* tetragonal Sc3TaIr4 [I4/mmm]: r2SCAN meta-GGA volume 16.6 Å³/atom
* NaMo2O4 [P-1]: HSE06 hybrid DFT formation energy -1.90 eV/atom
* trigonal KLiZrCl6 [P-31c]: r2SCAN+rVV10 energy above hull 15 meV/atom, cohesive energy 4.05 eV/atom, density 2.37 g/cm³
* monoclinic Cs2Pt(CN)4Cl2 [C2/c]: r2SCAN shifted to the HSE06 gap onset of direct absorption at 1 per μm 4.38 eV, theoretical onset above band gap 0.21 eV, onset of direct absorption at 10 per μm 5.19 eV, direct absorption at 589 nm 0.00 per μm, efficiency of an ideal solar cell 0.5 μm thick by direct absorption 0.0 %